r²SCAN+rVV10 run on La₈Ge₃PTe₄ (space group R3̄m, #166) finished: real part of the dielectric function at 633 nm = 6.6, ε_2 at 633 nm = 6.6
r2SCAN run on Sr3Ta2O2N4 (space group I4/mmm) finished: real part of the dielectric function at 633 nm = 7.1, ε_2 at 633 nm = 2.6
r2SCAN run on delta-Cu₇In₃ finished: real part of the dielectric function at 633 nm = -11, ε_2 at 633 nm = 26
r2SCAN run on Nd₂Ir₃Ge₅ (space group Ibam, #72) finished: real part of the dielectric function at 633 nm = 6.2, ε_2 at 633 nm = 15
r2SCAN run on YGa₂ (space group I4₁/amd, #141) finished: real part of the dielectric function at 633 nm = 4.8, ε_2 at 633 nm = 13
r2SCAN run on La₂Pt₃SnGe₄ (space group P4̄m2, #115) finished: real part of the dielectric function at 633 nm = 2.1, ε_2 at 633 nm = 21
r2SCAN run on Mg2Ag5Au5 (space group C2/m) finished: real part of the dielectric function at 633 nm = -16, ε_2 at 633 nm = 4.9
r2SCAN run on Sc5ZrGa6 (space group Cmmm) finished: real part of the dielectric function at 633 nm = -2.3, ε_2 at 633 nm = 27
r2SCAN run on La2AgIn2 (space group C2/m) finished: real part of the dielectric function at 633 nm = -1.1, ε_2 at 633 nm = 18
r2SCAN run on BaSrRuO₄ (space group I4mm, #107) finished: real part of the dielectric function at 633 nm = 5.6, ε_2 at 633 nm = 0.53
r2SCAN run on L10 FeNi (space group P4/mmm, #123) finished: real part of the dielectric function at 633 nm = -4.2, ε_2 at 633 nm = 32
r2SCAN run on Sr₄Pd₃Sn (space group Pmm2, #25) finished: real part of the dielectric function at 633 nm = 1.2, ε_2 at 633 nm = 11
r2SCAN run on Ca₃Mg₇Ag₂ (space group R3̄m, #166) finished: real part of the dielectric function at 633 nm = -14, ε_2 at 633 nm = 5.5
r2SCAN run on LuCuGa₂ (space group Cmcm, #63) finished: real part of the dielectric function at 633 nm = 2.7, ε_2 at 633 nm = 27
r2SCAN run on Ba₂Sn₃Sb (space group Fmmm, #69) finished: real part of the dielectric function at 633 nm = 2.3, ε_2 at 633 nm = 15
r2SCAN run on Ti₃N₂ (space group R3̄c, #167) finished: real part of the dielectric function at 633 nm = 4.0, ε_2 at 633 nm = 20